With PBE, we obtain for HfAl [P-6m2] a unit-cell volume (Z = 1) of 39.38 Å³. Calculations on In2GaSb3 [C2221] with PBE yield a unit-cell volume (Z = 4) of 821.5 Å³ and a volume per atom of 34.23 Å³. Calculations on Au6LiAg [Cmmm] with mBEEF yield a unit-cell volume (Z = 2) of 263.1 Å³. With r2SCAN, we obtain for Sr6Mg13Sb13 [P-3] a unit-cell volume of 1971 Å³, a number of formula units Z of 2 and a volume per atom of 30.79 Å³.